Calculated properties

## C10H10N2O7S2Zn2 (C2/c, No. 15)
r2SCAN+rVV10 results
zz component of the N electric-field-gradient tensor in its principal axis system: -6.15 ×10²¹ V/m²
η_Q(N): 0.15
magnitude of the N quadrupole coupling constant: 3.04 MHz
highest pure quadrupole resonance frequency of nitrogen: 2.40 MHz
zz component of the Zn electric-field-gradient tensor in its principal axis system: 2.84 ×10²¹ V/m²
η_Q(Zn): 0.52

## CaBi2Sb (P4/mmm, No. 123)
r2SCAN+rVV10 results
zz component of the Ca electric-field-gradient tensor in its principal axis system: 0.68 ×10²¹ V/m²
η_Q(Ca): 0.00
magnitude of the Ca quadrupole coupling constant: 0.666 MHz
highest pure quadrupole resonance frequency of calcium: 0.143 MHz
zz component of the Bi electric-field-gradient tensor in its principal axis system: 40.9 ×10²¹ V/m²
η_Q(Bi): 0.22

## Y6Bi2SbSe3 (C2/m, No. 12)
r2SCAN+rVV10 results
zz component of the Bi electric-field-gradient tensor in its principal axis system: 4.10 ×10²¹ V/m²
η_Q(Bi): 0.07
magnitude of the Bi quadrupole coupling constant: 41.8 MHz
highest pure quadrupole resonance frequency of bismuth: 6.96 MHz
zz component of the Sb electric-field-gradient tensor in its principal axis system: 2.55 ×10²¹ V/m²
η_Q(Sb): 0.05

## Sr2Pd3InGe4 (P-4m2, No. 115)
r2SCAN results
zz component of the Sr electric-field-gradient tensor in its principal axis system: 2.72 ×10²¹ V/m²
η_Q(Sr): 0.54
magnitude of the Sr quadrupole coupling constant: 20.0 MHz
highest pure quadrupole resonance frequency of strontium: 3.26 MHz
zz component of the In electric-field-gradient tensor in its principal axis system: -4.94 ×10²¹ V/m²
η_Q(In): 0.00

## K3HCl2 (Immm)
r2SCAN+rVV10 results
zz component of the H electric-field-gradient tensor in its principal axis system: -0.032 ×10²¹ V/m²
η_Q(H): 0.70
magnitude of the H quadrupole coupling constant: 0.0022 MHz
highest pure quadrupole resonance frequency of hydrogen: 0.002 MHz
zz component of the Cl electric-field-gradient tensor in its principal axis system: 0.43 ×10²¹ V/m²
η_Q(Cl): 0.47

## RbTlRuBr6 (P312, No. 149)
r2SCAN+rVV10 results
zz component of the Rb electric-field-gradient tensor in its principal axis system: -2.72 ×10²¹ V/m²
η_Q(Rb): 0.00
magnitude of the Rb quadrupole coupling constant: 8.79 MHz
highest pure quadrupole resonance frequency of rubidium: 4.40 MHz
zz component of the Tl electric-field-gradient tensor in its principal axis system: 9.52 ×10²¹ V/m²
η_Q(Tl): 0.00

## TlRu2(P2O7)2 (P-1)
r2SCAN results
zz component of the Tl electric-field-gradient tensor in its principal axis system: 13.5 ×10²¹ V/m²
η_Q(Tl): 0.92

## K3AgSe2 (R-3c, No. 167)
r2SCAN+rVV10 results
zz component of the K electric-field-gradient tensor in its principal axis system: 1.49 ×10²¹ V/m²
η_Q(K): 0.34
magnitude of the K quadrupole coupling constant: 2.17 MHz
highest pure quadrupole resonance frequency of potassium: 1.11 MHz
zz component of the Ag electric-field-gradient tensor in its principal axis system: -23.6 ×10²¹ V/m²
η_Q(Ag): 0.00

## Ca2LaIr (Pnma, No. 62)
r2SCAN results
zz component of the Ca electric-field-gradient tensor in its principal axis system: 2.02 ×10²¹ V/m²
η_Q(Ca): 0.77
magnitude of the Ca quadrupole coupling constant: 1.99 MHz
highest pure quadrupole resonance frequency of calcium: 0.399 MHz

## ScWReO8 (P3m1, No. 156)
r2SCAN+rVV10 results
zz component of the Re electric-field-gradient tensor in its principal axis system: 5.26 ×10²¹ V/m²
η_Q(Re): 0.00
magnitude of the Re quadrupole coupling constant: 247 MHz
highest pure quadrupole resonance frequency of rhenium: 74.0 MHz

## BaTiSeS2 (C222_1, No. 20)
r2SCAN results
zz component of the Ba electric-field-gradient tensor in its principal axis system: 4.72 ×10²¹ V/m²
η_Q(Ba): 0.42
magnitude of the Ba quadrupole coupling constant: 26.9 MHz
highest pure quadrupole resonance frequency of barium: 13.9 MHz
zz component of the Ti electric-field-gradient tensor in its principal axis system: -3.41 ×10²¹ V/m²
η_Q(Ti): 0.61

## SrCe2Se4 (I-42d, No. 122)
r2SCAN+rVV10 results
zz component of the Sr electric-field-gradient tensor in its principal axis system: 2.49 ×10²¹ V/m²
η_Q(Sr): 0.00
magnitude of the Sr quadrupole coupling constant: 18.4 MHz
highest pure quadrupole resonance frequency of strontium: 3.06 MHz
zz component of the Se electric-field-gradient tensor in its principal axis system: -2.92 ×10²¹ V/m²
η_Q(Se): 0.95